First-principles data

crystal  space group  method  result
LaFeN3  C2/m  r2SCAN meta-GGA  elastic constant (C11) 140 GPa; elastic constant (C12) 50.6 GPa; elastic constant (C13) 41.7 GPa; elastic constant (C22) 108 GPa; elastic constant (C23) 74.3 GPa; elastic constant (C33) 217 GPa
Rb$_4$Th$_2$P$_6$Se$_{18}$  P$\bar{1}$, triclinic  r2SCAN+rVV10  electron density of states mass 5.4 m_e; effective density of conduction states at 300 K 3.1e+20 per cm³; distance to the next conduction band 0.01 eV; hole mass 2.3 m_e; hole density of states mass 3.5 m_e; effective density of valence states at 300 K 1.6e+20 per cm³
Nb4AgGaC2  P-6m2  r2SCAN meta-GGA  states at the Fermi level 0.46 per eV per atom
rubidium technetium fluoride RbTcF$_8$  P4/nmm, tetragonal  r2SCAN shifted to the HSE06 gap  refractive index at long wavelengths 1.79; electronic permittivity 3.22; refractive index at 589 nm 1.86; birefringence at long wavelengths 0.046; birefringence at 589 nm 0.037; onset of direct absorption at 1 per μm 2.99 eV